r²SCAN predicts that orthorhombic Ru₃TaY₂ (Cmmm) has an EFG tensor eigenvalue V_zz for Ta of 1.33 ×10²¹ V/m², an asymmetry parameter of the electric field gradient at Ta of 0.14, a size of the Ta NMR quadrupolar coupling C_Q of 102 MHz and a highest ν_NQR(Ta) of 21.9 MHz.

r²SCAN+rVV10 predicts that tetragonal AuBa₂NRh (P4/mmm) has an EFG tensor eigenvalue V_zz for N of -3.91 ×10²¹ V/m², an asymmetry parameter of the electric field gradient at N of 0.00, a size of the N NMR quadrupolar coupling C_Q of 1.93 MHz and a highest ν_NQR(N) of 1.45 MHz.

r²SCAN predicts that tetragonal Ge₃La₂Rh₄Zr (P4̄m2) has an EFG tensor eigenvalue V_zz for La of 6.19 ×10²¹ V/m², an asymmetry parameter of the electric field gradient at La of 0.34, a size of the La NMR quadrupolar coupling C_Q of 30.8 MHz, a highest ν_NQR(La) of 6.53 MHz, an EFG tensor eigenvalue V_zz for Zr of 7.08 ×10²¹ V/m² and an asymmetry parameter of the electric field gradient at Zr of 0.00.

r²SCAN gives hexagonal Al₃RhSi₂Zr₃ (P6̄2m) an EFG tensor eigenvalue V_zz for Al of -2.02 ×10²¹ V/m², an asymmetry parameter of the electric field gradient at Al of 0.48, a size of the Al NMR quadrupolar coupling C_Q of 7.17 MHz, a highest ν_NQR(Al) of 2.07 MHz, an EFG tensor eigenvalue V_zz for Si of -2.69 ×10²¹ V/m² and an asymmetry parameter of the electric field gradient at Si of 0.00.

r²SCAN predicts that tetragonal CoFe₄RhSi₂ (P4̄m2) has an EFG tensor eigenvalue V_zz for Co of -0.20 ×10²¹ V/m², an asymmetry parameter of the electric field gradient at Co of 0.00, a size of the Co NMR quadrupolar coupling C_Q of 2.02 MHz, a highest ν_NQR(Co) of 0.433 MHz, an EFG tensor eigenvalue V_zz for Rh of 0.20 ×10²¹ V/m² and an asymmetry parameter of the electric field gradient at Rh of 0.00.

r²SCAN gives monoclinic Cu₂NiS₃ (Cc) an EFG tensor eigenvalue V_zz for Ni of -0.70 ×10²¹ V/m², an asymmetry parameter of the electric field gradient at Ni of 0.57, a size of the Ni NMR quadrupolar coupling C_Q of 2.73 MHz and a highest ν_NQR(Ni) of 1.44 MHz.

r²SCAN gives cubic CGa₂NSc₆ (Fm3̄m) an EFG tensor eigenvalue V_zz for N of 0.00 ×10²¹ V/m².

r²SCAN predicts that tetragonal CaRuSn₄ (I4/mcm) has an EFG tensor eigenvalue V_zz for Ca of -3.46 ×10²¹ V/m², an asymmetry parameter of the electric field gradient at Ca of 0.00, a size of the Ca NMR quadrupolar coupling C_Q of 3.41 MHz, a highest ν_NQR(Ca) of 0.732 MHz, an EFG tensor eigenvalue V_zz for Sn of -11.1 ×10²¹ V/m² and an asymmetry parameter of the electric field gradient at Sn of 0.92.